Ca2Ag3Ga in No. 8
functional: HSE06 hybrid DFT
unit-cell volume: 278.6 Å³
number of formula units Z: 2

ZnVSi2O6 in No. 15
functional: r2SCAN+U
cell volume V (40 atoms): 447.6 Å³

CrV(P2O7)2 in No. 1
functional: r2SCAN+U
unit-cell volume: 252.0 Å³
number of formula units Z: 1

Al3As2Sb in P3m1
functional: r2SCAN meta-GGA
cell volume: 150.0 Å³
number of atoms in the cell: 6

rock-salt HfB
functional: DFT (PBEsol)
unit-cell volume (8 atoms): 110.0 Å³

CaPdIn5 in No. 123
functional: r2SCAN meta-GGA
unit cell volume: 166.3 Å³
number of formula units Z: 1

zincblende TlSb
functional: r2SCAN+rVV10
unit cell volume (Z = 4): 294.1 Å³

Sn2ZnSeTe2 in No. 164
functional: DFT (PBE)
unit-cell volume (Z = 1): 168.6 Å³

BaAuBi in P63/mmc
functional: r2SCAN+rVV10
conventional cell volume (6 atoms): 193.4 Å³
volume per atom: 32.24 Å³

NiMn2P3O9F3 in No. 186
functional: r2SCAN+rVV10
cell volume V: 417.6 Å³
number of formula units Z: 2
volume per atom: 11.60 Å³

NiAl2S4 in C2/m
functional: rVV10
unit-cell volume (Z = 2): 277.4 Å³

CaReSb2 in No. 129
functional: r2SCAN meta-GGA
unit cell volume (8 atoms): 194.3 Å³

Sn4Zn2S3Se3 in P3m1
functional: GAM
unit cell volume: 403.5 Å³
number of formula units Z: 1

LaGaOSe2 in Pca21
functional: r2SCAN meta-GGA
volume of the unit cell: 440.8 Å³
number of atoms in the cell: 20

CdHg3STe3 in Amm2
functional: DFT (PBEsol)
cell volume: 513.0 Å³
number of formula units Z: 2
volume per atom: 32.06 Å³

Fe6Co2PdPtNi2 in No. 8
functional: PET-OMat-S (machine-learned potential)
cell volume V (Z = 2): 292.1 Å³

NaSrBiF6 in No. 44
functional: r2SCAN meta-GGA
conventional cell volume (18 atoms): 270.9 Å³
volume per atom: 15.05 Å³

Cu2HgSiS2TeSe in No. 1
functional: r2SCAN meta-GGA
unit cell volume: 176.7 Å³
number of atoms in the cell: 8

Nb2WRe5 in No. 44
functional: MACE-MPA-0 (machine-learned potential)
unit-cell volume (Z = 2): 252.4 Å³
volume per atom: 15.78 Å³

Zr3VIn2C2 in No. 156
functional: MACE-MPA-0 (machine-learned potential)
unit-cell volume: 137.4 Å³
number of formula units Z: 1
volume per atom: 17.17 Å³

PdPt2In2Sn in No. 65
functional: r2SCAN+rVV10
volume of the conventional unit cell: 243.2 Å³
number of formula units Z: 2

KZn4Sb3 in No. 123
functional: DFT (PBEsol)
conventional cell volume: 204.3 Å³
number of atoms in the cell: 8
volume per atom: 25.54 Å³

Y2AuAl in No. 123
functional: r2SCAN meta-GGA
conventional cell volume (Z = 1): 94.24 Å³
volume per atom: 23.56 Å³

Zr3PtB3 in No. 10
functional: r2SCAN meta-GGA
cell volume V (Z = 8): 762.2 Å³
volume per atom: 13.61 Å³